Simulation summary

Within evGW0 from r2SCAN, MgF6 in I4/mmm is found to have a least direct gap by evGW0 of 9.27 eV.
KLiZnS2 in I-4m2 was studied in evGW0 from r2SCAN, where its least direct gap by evGW0 equals 4.68 eV.
Within evGW0 from PBE, ZnZrTa2O8 in P2 is found to have a least direct gap by evGW0 of 5.87 eV.
α-MgSO4 was studied in evGW0 from r2SCAN, where its least direct gap by evGW0 equals 10.19 eV.